DFT (r2SCAN) predicts that fluorite-type O2Sn has a unit cell volume (Z = 4) of 130.7 Å³.
r²SCAN+rVV10 gives BiScSe3 in P2_1/m, monoclinic a unit cell volume of 282.0 Å³ and a number of atoms in the cell of 10.
hybrid DFT (HSE06) gives Pb2SeSrTe2 in C2/m, monoclinic a unit cell volume (Z = 4) of 809.5 Å³ and a volume per atom of 33.73 Å³.
r²SCAN+rVV10 predicts that B2SeS in P2/m has a unit cell volume of 119.9 Å³, a number of atoms in the cell of 8 and a volume per atom of 14.99 Å³.
r²SCAN+rVV10 gives LaPtAu in P4/nmm a unit cell volume (Z = 2) of 133.8 Å³ and a volume per atom of 22.30 Å³.
DFT (r2SCAN) predicts that Cu21S42Se2W11 in C2, monoclinic has a unit cell volume (152 atoms) of 3432 Å³ and a volume per atom of 22.58 Å³.
DFT (r2SCAN) predicts that Ti5PtZn2 in P-4m2 has a unit cell volume (Z = 1) of 124.5 Å³ and a volume per atom of 15.56 Å³.
DFT (PBEsol) gives AgNb3 in Fm-3m, cubic a unit cell volume of 277.3 Å³, a number of atoms in the cell of 16 and a volume per atom of 17.33 Å³.
PBE+D3(BJ) gives AgAsO2 in P4mm, tetragonal a unit cell volume of 52.42 Å³ and a number of formula units Z of 1.
revPBE+D3 gives orthorhombic AgNbO3 in Pbcm, orthorhombic a unit cell volume of 492.0 Å³ and a number of formula units Z of 8.
optB86b-vdW predicts that Zn4RhNi in I4/mmm has a unit cell volume (Z = 2) of 191.1 Å³ and a volume per atom of 15.92 Å³.
r²SCAN+rVV10 gives C12H8Hg2I4N6 in P-1, triclinic a unit cell volume of 489.9 Å³, a number of formula units Z of 1 and a volume per atom of 15.31 Å³.
DFT (r2SCAN) gives NNb in Pm-3m, cubic a unit cell volume (Z = 3) of 76.44 Å³.
DFT (r2SCAN) predicts that Na3LiH4 in Pm-3m has a unit cell volume of 100.4 Å³ and a number of formula units Z of 1.
DFT (r2SCAN) predicts that AgHgKS2 in C2/m, monoclinic has a unit cell volume of 538.6 Å³ and a number of atoms in the cell of 20.
r²SCAN+rVV10 gives S4TcY2 in Cmc2_1, orthorhombic a unit cell volume of 555.0 Å³ and a number of formula units Z of 4.
r²SCAN+rVV10 gives BiPd8S in I4/mmm, tetragonal a unit cell volume of 650.8 Å³ and a number of atoms in the cell of 40.
DFT (r2SCAN) gives FeAl3 in P42/mnm a unit cell volume (Z = 4) of 243.2 Å³.
DFT (PBEsol) predicts that AlO4Ta in P-4m2, tetragonal has a unit cell volume of 58.32 Å³ and a number of formula units Z of 1.
SevenNet-l3i5 (machine-learned potential) predicts that AlFe2O6Ti in P4/mmm, tetragonal has a unit cell volume of 109.3 Å³ and a number of atoms in the cell of 10.
PBE+D3 predicts that GaInSb2 in Ima2 has a unit cell volume (32 atoms) of 1053 Å³.
Stillinger-Weber (force field) gives SSeZn2 in R3m, rhombohedral a unit cell volume (hexagonal axes, 12 atoms) of 257.1 Å³.
r²SCAN+rVV10 predicts that PbSiOSe2 in P212121 has a unit cell volume of 489.4 Å³ and a number of formula units Z of 4.
DFT-LDA predicts that α-O2Pt in P-3m1, trigonal has a unit cell volume of 32.45 Å³ and a number of atoms in the cell of 3.
GFN1-xTB (tight binding) gives SC16 GaAs in Pa-3 a unit cell volume (16 atoms) of 353.7 Å³.
DFT (PBEsol) predicts that C3Hf4 in R-3m, rhombohedral has a unit cell volume (hexagonal axes, 21 atoms) of 291.9 Å³.
PBE+U predicts that LiCr3O6 in P2 has a unit cell volume (Z = 2) of 224.2 Å³.
MS1 gives FeAlPb in I4mm a unit cell volume of 109.9 Å³, a number of atoms in the cell of 6 and a volume per atom of 18.32 Å³.
r²SCAN+rVV10 predicts that AgZnBr3 in C222 has a unit cell volume (20 atoms) of 573.6 Å³.
DFT-LDA predicts that SeTeZr in P3m1, trigonal has a unit cell volume of 78.19 Å³ and a number of atoms in the cell of 3.
r²SCANh gives alpha-Ge a unit cell volume of 181.0 Å³, a number of atoms in the cell of 8 and a volume per atom of 22.63 Å³.
revTPSS gives maldonite (Au2Bi) a unit cell volume (Z = 8) of 503.0 Å³.